First-principles data

Compound & Space group & Method & Remark & Result \\
\hline
CaMgK2I6 & Pm & rVV10 & - & conventional cell volume (10 atoms) 393.3 Å³ \\
In & P6/mmm & PBE & - & volume of the unit cell 84.59 Å³; number of atoms in the cell 3; volume per atom 28.20 Å³ \\
intermetallic CrCuPd₆ & P4/mmm & PBEsol & not the ground state & conventional cell volume 111.7 Å³; number of formula units Z 1; volume per atom 13.96 Å³ \\
In3Te2 & R-3m & vdW-DF3-opt2 & - & volume of the conventional unit cell (hexagonal axes) 463.8 Å³; number of atoms in the cell 15 \\